Within r2SCAN meta-GGA, the Ca-Y-Pd compound CaYPd6 (P-6m2) is found to have a number of 4d electrons per yttrium atom in filled states of 1.9, an occupied Y 4d band center relative to the Fermi level of -2.57 eV, a number of 4d electrons per palladium atom in filled states of 9.5 and an occupied Pd 4d band center relative to the Fermi level of -2.31 eV.